Computed values

Crystal  Space group  System  Functional  Remark  Result  observed
PdMn2Ti3  P4/mmm  -  r²SCAN  -  energy above hull 0.0 meV/atom; cohesive energy 4.42 eV/atom; states at Fermi level 0.25 per eV per atom; unenhanced Sommerfeld coefficient 3.54 mJ/(mol K²); density 7.21 g/cm³  -
Sn6In2Mg3  P-1  -  r²SCAN  -  energy above hull 153 meV/atom; cohesive energy 2.63 eV/atom; states at Fermi level 0.43 per eV per atom; unenhanced Sommerfeld coefficient 11.1 mJ/(mol K²); density 6.00 g/cm³; formation energy with spin-orbit coupling 0.049 eV/atom  -
Al4RuBa  Pmma  -  r²SCAN  -  energy above hull 99 meV/atom; cohesive energy 4.22 eV/atom; states at Fermi level 0.54 per eV per atom; unenhanced Sommerfeld coefficient 7.56 mJ/(mol K²); density 4.39 g/cm³  -
VGaAsO  P4/nmm  -  r²SCAN  -  energy above hull 341 meV/atom; cohesive energy 4.35 eV/atom; states at Fermi level 0.23 per eV per atom; unenhanced Sommerfeld coefficient 2.20 mJ/(mol K²); density 4.93 g/cm³  -
RuRhPt2  P4/mmm  -  PET-OMAD-S (machine-learned potential)  -  lowest optical phonon at the zone centre (negative if imaginary) 132.5 cm⁻¹; mean linear thermal expansion coefficient at 300 K 9.434 10⁻⁶/K; mean Grüneisen parameter at 300 K 2.948; heat capacity at constant pressure at 300 K 97.60 J/(mol K); entropy at 298.15 K 136.76 J/(mol K)  -
amorphous Co–Ta–Cu (73 at.% Co, 17 at.% Ta and 10 at.% Cu)  -  -  r²SCAN  a learned potential made the glass; some cells are partly ordered  vibrational entropy at 300 K 3.84 k_B per atom; zero-point energy 33.8 meV/atom  -
SnZr4  Imma  -  r²SCAN  -  energy above hull 105 meV/atom; cohesive energy 5.44 eV/atom; states at Fermi level 0.88 per eV per atom; unenhanced Sommerfeld coefficient 10.40 mJ/(mol K²); density 7.20 g/cm³; formation energy with spin-orbit coupling -0.233 eV/atom  -
ZnPt2Fe  I4/mmm  -  r²SCAN  -  energy above hull 0.0 meV/atom; cohesive energy 4.86 eV/atom; states at Fermi level 0.21 per eV per atom; unenhanced Sommerfeld coefficient 1.96 mJ/(mol K²); density 15.05 g/cm³; formation energy with spin-orbit coupling -0.463 eV/atom  -
Co2LiSbSe4  I-42m  -1% equibiaxial strain in (001)  PBEsol+DMFT  -  electronic heat capacity coefficient γ 39.744 mJ/(mol K²)  -
Y2La2Ca  R-3m  -  r²SCAN  -  energy above hull 27 meV/atom; cohesive energy 3.61 eV/atom; states at Fermi level 1.22 per eV per atom; unenhanced Sommerfeld coefficient 14.45 mJ/(mol K²); density 4.42 g/cm³  -
CaRh2B2N  I4/mmm  -  r²SCAN  -  energy above hull 21 meV/atom; cohesive energy 5.92 eV/atom; states at Fermi level 0.25 per eV per atom; unenhanced Sommerfeld coefficient 3.54 mJ/(mol K²); density 6.47 g/cm³  -
CaPtZnAl2  I4mm  -  r²SCAN  -  energy above hull 69 meV/atom; cohesive energy 4.00 eV/atom; states at Fermi level 0.47 per eV per atom; unenhanced Sommerfeld coefficient 5.50 mJ/(mol K²); density 6.18 g/cm³; formation energy with spin-orbit coupling -0.703 eV/atom  -
Mg3PdO8B2  C2/m  -  r²SCAN  -  isochoric heat capacity (50 K) 13 J/(mol K); isochoric heat capacity (100 K) 62 J/(mol K); isochoric heat capacity (200 K) 162 J/(mol K); isochoric heat capacity (298 K) 224 J/(mol K); isochoric heat capacity (600 K) 301 J/(mol K); isochoric heat capacity (1000 K) 329 J/(mol K)  -
Au5MnY3  R-3  -  r²SCAN  -  vibrational entropy (50 K) 83.7 J/(mol K); vibrational entropy (100 K) 192.6 J/(mol K); vibrational entropy (200 K) 333.0 J/(mol K); vibrational entropy (298 K) 419.4 J/(mol K); vibrational entropy (600 K) 574.2 J/(mol K); vibrational entropy (1000 K) 688.5 J/(mol K)  -
Hf5Ga2Sb  I4/mcm  -  r²SCAN  -  energy above hull 36 meV/atom; cohesive energy 5.53 eV/atom; states at Fermi level 0.86 per eV per atom; unenhanced Sommerfeld coefficient 16.24 mJ/(mol K²); density 12 g/cm³; formation energy with spin-orbit coupling -0.526 eV/atom  -
IrSc2O6  P4_2/mnm  -  r²SCAN  -  volume at 300 K 11.77 Å³/atom; density at 300 K 5.93 g/cm³; static bulk modulus 194 GPa; bulk modulus at 0 K 189 GPa; bulk modulus at 300 K 188 GPa; heat capacity at constant pressure at 300 K 171.0 J/(mol K)  -
Fe5Co3  Im-3m  -  r²SCAN  -  vibrational entropy (50 K) 4.8 J/(mol K); vibrational entropy (100 K) 37.6 J/(mol K); vibrational entropy (200 K) 123.2 J/(mol K); vibrational entropy (298 K) 191.2 J/(mol K); vibrational entropy (600 K) 322.4 J/(mol K); vibrational entropy (1000 K) 422.4 J/(mol K)  -
NiLaF5  C2/c  -  r2SCAN+U  -  isochoric heat capacity (50 K) 37.8 J/(mol K); isochoric heat capacity (100 K) 84.0 J/(mol K); isochoric heat capacity (200 K) 133.7 J/(mol K); isochoric heat capacity (298 K) 153.3 J/(mol K); isochoric heat capacity (600 K) 168.7 J/(mol K); isochoric heat capacity (1000 K) 172.2 J/(mol K)  -
In2Ru3Nb2  R-3m  -  r²SCAN  -  energy above hull 56 meV/atom; cohesive energy 5.50 eV/atom; states at Fermi level 0.39 per eV per atom; unenhanced Sommerfeld coefficient 6.44 mJ/(mol K²); density 9.57 g/cm³  -
Sc8C3NS4  R-3m  -  r²SCAN  -  energy above hull 1 meV/atom; cohesive energy 6.19 eV/atom; states at Fermi level 0.15 per eV per atom; unenhanced Sommerfeld coefficient 5.4 mJ/(mol K²); density 3.73 g/cm³  -
SnCo8  I4/mmm  -  PBEsol+DMFT  -  electronic heat capacity coefficient γ 159.93 mJ/(mol K²)  -
TiMoN2  P63/mmc  -  r2SCAN, harmonic, at constant volume  -  harmonic heat capacity at 298 K by r2SCAN 80.0 J/(mol K)  -
Ga20Ni11U4  C2/m  -  r²SCAN  -  energy above hull 2 meV/atom; cohesive energy 4.14 eV/atom; states at Fermi level 0.46 per eV per atom; unenhanced Sommerfeld coefficient 38.5 mJ/(mol K²); density 9.37 g/cm³; formation energy with spin-orbit coupling -0.428 eV/atom  density 9.26 g/cm³ (monoclinic, variant of Ho4Ga21Ni10 type, single crystal, X-ray density)
AuRhCa4  P4/mmm  -  r²SCAN  -  energy above hull 67 meV/atom; cohesive energy 3.32 eV/atom; states at Fermi level 0.33 per eV per atom; unenhanced Sommerfeld coefficient 4.62 mJ/(mol K²); density 4.42 g/cm³; formation energy with spin-orbit coupling -0.458 eV/atom  -
Rb2Hg3ZnF12  R-3m  -  r²SCAN  -  energy above hull 64 meV/atom; cohesive energy 2.75 eV/atom; states at Fermi level 0.26 per eV per atom; unenhanced Sommerfeld coefficient 11.0 mJ/(mol K²); density 5.16 g/cm³; formation energy with spin-orbit coupling -1.920 eV/atom  -
Al6ZnPdBa2  R-3m  -  r²SCAN  -  energy above hull 52 meV/atom; cohesive energy 3.50 eV/atom; states at Fermi level 0.29 per eV per atom; unenhanced Sommerfeld coefficient 6.8 mJ/(mol K²); density 4.30 g/cm³  -
C14H14CoN2O8  P-1  -  r2SCAN+rVV10  -  vibrational entropy (50 K) 35 J/(mol K); vibrational entropy (100 K) 113 J/(mol K); vibrational entropy (200 K) 261 J/(mol K); vibrational entropy (298 K) 394 J/(mol K); vibrational entropy (600 K) 753 J/(mol K); vibrational entropy (1000 K) 1112 J/(mol K)  -
Pd-substituted Ag3Sn (4 of 18 Ag sites)  -  -  r²SCAN  it fails the test of stability  volume change on forming from the elements -6.75 %; heat of formation -0.142 eV/atom; energy above competing phases 0.058 eV/atom  -
Ti3Al  Pm-3n  -  PBEsol+DMFT  -  electronic heat capacity coefficient γ 16.824 mJ/(mol K²)  -
Mo3Ir2Cu3  R32  -  PBEsol+DMFT  -  electronic heat capacity coefficient γ 20.384 mJ/(mol K²)  -
chromium carbodiimide (Cr2(CN2)3)  R-3c  -  r²SCAN  -  isochoric heat capacity (50 K) 13 J/(mol K); isochoric heat capacity (100 K) 53 J/(mol K); isochoric heat capacity (200 K) 126 J/(mol K); isochoric heat capacity (298 K) 168 J/(mol K); isochoric heat capacity (600 K) 222 J/(mol K); isochoric heat capacity (1000 K) 249 J/(mol K)  -
PtCoMo2  Pmmm  -  r²SCAN  -  energy above hull 65 meV/atom; cohesive energy 5.53 eV/atom; states at Fermi level 0.47 per eV per atom; unenhanced Sommerfeld coefficient 4.44 mJ/(mol K²); density 13.01 g/cm³; formation energy with spin-orbit coupling -0.109 eV/atom  -